Calculated properties

CuAg2Co2 in R3m, no. 160 by DFT-PBEsol (remark: another spin order may be lower) → magnetic moment 3.29 μB/formula unit